Simulation summary

Q: What does the RPA on formation and cohesion (on r2SCAN's orbitals) give for orthorhombic BaSi6N8 (Imm2)?
A: The cohesive energy by the RPA is 5.69 eV per atom and the formation energy by the RPA is -1.24 eV per atom.

Q: What does the RPA on formation and cohesion (on r2SCAN's orbitals) give for tetragonal Al2SiTe (I-42d)?
A: The cohesive energy by the RPA is 3.56 eV per atom and the formation energy by the RPA is -0.28 eV per atom.